Computed values

1. GeO2 in P21/c, on the lattice of TiO2: G0W0+BSE refractive index at 589 nm with excitons 2.080 [experiment: unstrained GeO2 (quartz, P3121): refractive index = 1.735]
2. BaHBrCl in Pm: HSE06+BSE refractive index at 589 nm with excitons 1.954
3. ZrO2 in Pca21: HSE06+BSE refractive index at 589 nm with excitons 2.346 [experiment: ZrO2 (phase not stated): refractive index = 2.1 (at 633 nm)]
4. KYbBr3 in Pm-3m, -0.75% biaxial strain in the (111) plane: HSE06+BSE refractive index at 589 nm with excitons 1.883
5. spinel ZnGa2O4 in Fd-3m: HSE06+BSE refractive index at 589 nm with excitons 1.996 [experiment: refractive index = 1.948 (spinel, single crystal, at 600 nm, ellipsometry)]
6. ordered Mg0.75Zn0.25O in Pm-3m, -3% uniaxial strain along [111]: G0W0+BSE refractive index at 589 nm with excitons 1.808